Within HSE06, H_i–Ti_Hf in ordered Hf0.5Zr0.5O2 [Pc, monoclinic] (alloy with ordered site occupancy) is found to have a magnetic moment (q = +2) of 1 μ_B, a magnetic moment (q = +1) of 0 μ_B, a magnetic moment (q = 0) of 1 μ_B, a magnetic moment (q = -2) of 1 μ_B and a magnetic moment (q = -3) of 2 μ_B.

F_i–C_Ge in diamond-cubic Ge was studied in HSE06, where its magnetic moment (q = +1) equals 0 μ_B and its magnetic moment (q = -1) equals 0 μ_B.